First-principles data

| Compound | Space group | Method | Result |
|---|---|---|---|
| Sc2NiSb | Amm2 | PBEsol+DMFT | electronic specific heat coefficient Cel/T 5.528 mJ/(mol K²) |
| YZn5 | P6/mmm | r²SCAN, harmonic | entropy of lattice vibrations at 298 K at the r2SCAN level 223.2 J/(mol K); highest optical phonon frequency at the Gamma point calculated with r2SCAN without LO/TO splitting 248 cm⁻¹; r2SCAN most negative phonon frequency (0 if no imaginary modes) 0 cm⁻¹; lowest Γ-point optical phonon frequency (r2SCAN, negative if imaginary) 77 cm⁻¹; mean vibrational frequency from the r²SCAN functional 140 cm⁻¹; zero-point vibrational energy (ZPVE) from the r2SCAN meta-GGA 26.1 meV per atom |
| C8H20Br2CoO6 | P-1 | r²SCAN+rVV10 | phonon entropy at 50 K 56 J/(mol K); phonon entropy at 100 K 148 J/(mol K); phonon entropy at 200 K 296 J/(mol K); phonon entropy at 298 K 418 J/(mol K); phonon entropy at 600 K 733 J/(mol K); phonon entropy at 1000 K 1054 J/(mol K) |
| Be2SSe | I-42d | GGA-PBEsol | wavenumber of the lowest-lying optical phonon at the Brillouin zone centre (negative if imaginary) 156.8 cm⁻¹; average high-frequency dielectric constant 5.798; directionally averaged linear coefficient of thermal expansion (CTE) at 300 K 6.155 ppm/°C; thermodynamic Grüneisen parameter γth at 300 K 0.800; isobaric heat capacity Cp at T = 300 K 75.88 J/(mol K); 298.15 K entropy 73.76 J/(mol K) |